| Crystal | Space group | Method | Unit cell volume [Å³] | Number of formula units Z | Volume per atom [Å³] |
|---|---|---|---|---|---|
| CuHg$_{2}$AlTe$_{4}$ | I$\bar{4}$, no. 82 | r²SCAN+rVV10 | 489.0 | 2 | 30.56 |
| cubic perovskite SrNbO3 | Pm-3m | DFT (PBE) | 66.72 | 1 | 13.34 |